Formula, Symmetry, Method, Remark, Result
VAl2F4, "I4/mmm, tetragonal", PBEsol, doubtful, volume of the conventional unit cell 241.1 Å³; number of formula units Z 2
Li4BrCl3, "R-3, rhombohedral", PBE, -, volume of the conventional unit cell (hexagonal axes) 999.8 Å³; number of formula units Z 6